* Ag2PbO2 [C2/c]: r²SCAN+rVV10 volume of the conventional unit cell 341.2 Å³, number of atoms in the cell 20
* CsRu(PO4)2 [C2/m]: r²SCANh volume of the conventional unit cell (Z = 2) 370.1 Å³
* HfTaN2 [P-6m2]: GGA-PBE volume of the conventional unit cell 44.69 Å³, number of formula units Z 1, volume per atom 11.17 Å³
* Y2Zn7Al [P-4m2]: r²SCAN volume of the conventional unit cell (10 atoms) 177.8 Å³